BaCaGe in Pnma was studied in DFT-r2SCAN (remark: without LO-TO splitting), where its highest zone-center phonon frequency equals 181 cm⁻¹. monoclinic C2H12ClNNa2O8P2 in P2_1/m was studied in r²SCAN+rVV10, where its vibrational free energy (50 K) equals 184 meV/atom, its vibrational free energy (100 K) equals 183 meV/atom, its vibrational free energy (200 K) equals 177 meV/atom, its vibrational free energy (298 K) equals 166 meV/atom, its vibrational free energy (600 K) equals 108 meV/atom and its vibrational free energy (1000 K) equals -9 meV/atom.